Calculated properties

r2SCAN run on Cd3Tl4F10 (I4/mmm) finished: mean Bader charge on thallium atoms = 0.88 e, mean Bader charge on cadmium atoms = 1.49 e, mean Bader charge on fluorine atoms = -0.80 e
r2SCAN run on Ga2Rh9W (P4/mmm) finished: mean Bader charge on tungsten atoms = 1.19 e, mean Bader charge on rhodium atoms = -0.28 e, mean Bader charge on gallium atoms = 0.67 e
r2SCAN run on SrIr2In5 (Immm) finished: mean Bader charge on strontium atoms = 1.43 e, mean Bader charge on iridium atoms = -1.42 e, mean Bader charge on indium atoms = 0.28 e
r2SCAN run on In4Ir2La3 (P-6) finished: mean Bader charge on lanthanum atoms = 1.40 e, mean Bader charge on iridium atoms = -1.66 e, mean Bader charge on indium atoms = -0.22 e
r2SCAN run on Mg4Y5Ca (P4/mmm) finished: mean Bader charge on calcium atoms = 1.09 e, mean Bader charge on yttrium atoms = 0.63 e, mean Bader charge on magnesium atoms = -1.06 e
r2SCAN run on Sr2Mg16In (R3m) finished: mean Bader charge on strontium atoms = 1.28 e, mean Bader charge on indium atoms = -2.13 e
r2SCAN+U run on Na3VCO7P (P2_1/m) finished: mean Bader charge on sodium atoms = 0.89 e, mean Bader charge on vanadium atoms = 1.55 e, mean Bader charge on carbon atoms = 2.33 e, mean Bader charge on phosphorus atoms = 3.87 e, mean Bader charge on oxygen atoms = -1.49 e
r2SCAN run on ScNiIrAl (F-43m) finished: mean Bader charge on scandium atoms = 1.57 e, mean Bader charge on nickel atoms = -0.71 e, mean Bader charge on iridium atoms = -2.64 e, mean Bader charge on aluminum atoms = 1.78 e
r2SCAN run on AgPd3La2Sb4 (P-4m2) finished: mean Bader charge on lanthanum atoms = 1.61 e, mean Bader charge on palladium atoms = -0.73 e, mean Bader charge on silver atoms = -0.25 e, mean Bader charge on antimony atoms = -0.20 e
r2SCAN run on AlLiCs2H6 (P-3m1) finished: mean Bader charge on cesium atoms = 0.80 e, mean Bader charge on lithium atoms = 0.87 e, mean Bader charge on aluminum atoms = 2.33 e, mean Bader charge on hydrogen atoms = -0.80 e
r2SCAN run on V6MnGe (Pm-3) finished: mean Bader charge on vanadium atoms = 0.41 e, mean Bader charge on manganese atoms = -1.05 e, mean Bader charge on germanium atoms = -1.42 e
r2SCAN run on Zn6CuPd (C2/m) finished: mean Bader charge on palladium atoms = -0.63 e, mean Bader charge on copper atoms = -0.14 e, mean Bader charge on zinc atoms = 0.13 e
r2SCAN run on TmHo3Li4S8 (R-3m) finished: mean Bader charge on lithium atoms = 0.91 e, mean Bader charge on holmium atoms = 1.95 e, mean Bader charge on thulium atoms = 1.97 e, mean Bader charge on sulfur atoms = -1.43 e
r2SCAN+U run on ordered Sr1.25Ca0.75MnFeO6 (Cm) finished: mean Bader charge on strontium atoms = 1.62 e, mean Bader charge on calcium atoms = 1.63 e, mean Bader charge on manganese atoms = 2.00 e, mean Bader charge on iron atoms = 1.97 e, mean Bader charge on oxygen atoms = -1.20 e
r2SCAN run on NH4B3O5 (C2/c) finished: mean Bader charge on nitrogen atoms = -1.20 e, mean Bader charge on hydrogen atoms = 0.51 e, mean Bader charge on boron atoms = 2.44 e, mean Bader charge on oxygen atoms = -1.63 e
r2SCAN+rVV10 run on ZnYRbSe3 (Cmcm) finished: mean Bader charge on rubidium atoms = 0.82 e, mean Bader charge on yttrium atoms = 1.97 e, mean Bader charge on zinc atoms = 0.72 e, mean Bader charge on selenium atoms = -1.17 e